Compound & Symmetry & System & Theory & Remark & Result \\
\hline
Bi12TiO20 & I23 & holes & r2SCAN + SOC & - & Seebeck coefficient at 300 K (doping 1e+18 per cm³) 622 μV/K; Seebeck coefficient at 300 K (doping 1e+19 per cm³) 424 μV/K; Seebeck coefficient at 300 K (doping 1e+20 per cm³) 232 μV/K; Seebeck coefficient at 300 K (doping 1e+21 per cm³) 78 μV/K \\
ordered Sn$_{0.5}$Ge$_{0.5}$O$_2$ & I4$_1$md & p-type transport & HSE06 + SOC & - & Seebeck coefficient at 300 K (doping 1e+18 per cm³) 541 μV/K; Seebeck coefficient at 300 K (doping 1e+19 per cm³) 345 μV/K; Seebeck coefficient at 300 K (doping 1e+20 per cm³) 162 μV/K; Seebeck coefficient at 300 K (doping 1e+21 per cm³) 49 μV/K \\
langasite-type NbAl$_3$Sr$_3$Si$_2$O$_{14}$ & - & electrons in the conduction band & HSE06 + SOC & The electrons are so heavy that they may hop rather than move in bands, which the calculation assumes & Seebeck coefficient at 300 K (doping 1e+18 per cm³) -778 μV/K; Seebeck coefficient at 300 K (doping 1e+19 per cm³) -579 μV/K; Seebeck coefficient at 300 K (doping 1e+20 per cm³) -380 μV/K; Seebeck coefficient at 300 K (doping 1e+21 per cm³) -176 μV/K \\
thallium tetrafluoroaluminate & I4/mcm & electrons in the conduction band & r2SCAN + SOC & - & Seebeck coefficient at 300 K (doping 1e+18 per cm³) -547 μV/K; Seebeck coefficient at 300 K (doping 1e+19 per cm³) -350 μV/K; Seebeck coefficient at 300 K (doping 1e+20 per cm³) -167 μV/K; Seebeck coefficient at 300 K (doping 1e+21 per cm³) -54 μV/K \\
LaAs$_2$P$_3$ & P2$_1$/m & p-type transport & HSE06 + SOC & - & Seebeck coefficient at 300 K (doping 1e+18 per cm³) 55 μV/K; Seebeck coefficient at 300 K (doping 1e+19 per cm³) 222 μV/K; Seebeck coefficient at 300 K (doping 1e+20 per cm³) 124 μV/K; Seebeck coefficient at 300 K (doping 1e+21 per cm³) 24 μV/K \\
ordered BaAgAs$_{0.5}$P$_{0.5}$ & P$\bar{6}$m2 & p-type transport & HSE06 + SOC & - & Seebeck coefficient at 300 K (doping 1e+18 per cm³) 322 μV/K; Seebeck coefficient at 300 K (doping 1e+19 per cm³) 161 μV/K; Seebeck coefficient at 300 K (doping 1e+20 per cm³) 64 μV/K \\
ordered GaSe$_{0.75}$S$_{0.25}$ & P6$_3$mc & electrons in the conduction band & HSE06 + SOC & - & Seebeck coefficient at 300 K (doping 1e+18 per cm³) -512 μV/K; Seebeck coefficient at 300 K (doping 1e+19 per cm³) -316 μV/K; Seebeck coefficient at 300 K (doping 1e+20 per cm³) -139 μV/K; Seebeck coefficient at 300 K (doping 1e+21 per cm³) -41 μV/K \\
lanthanum gold antimonide La$_3$Au$_3$Sb$_4$ & I$\bar{4}$3d & electrons in the conduction band & HSE06 + SOC & - & Seebeck coefficient at 300 K (doping 1e+18 per cm³) -393 μV/K; Seebeck coefficient at 300 K (doping 1e+19 per cm³) -205 μV/K; Seebeck coefficient at 300 K (doping 1e+20 per cm³) -78 μV/K; Seebeck coefficient at 300 K (doping 1e+21 per cm³) -35 μV/K \\